DFT results

Crystal, Symmetry, Theory, Remark, Magnetic moment [μB/formula unit]
SnCe₂S₅, Pbam, r2SCAN meta-GGA, the magnetic order is undecided, 1.86
SrBeF₄ (strontium fluoroberyllate), I4₁/a, DFT (PBE), -, 0.00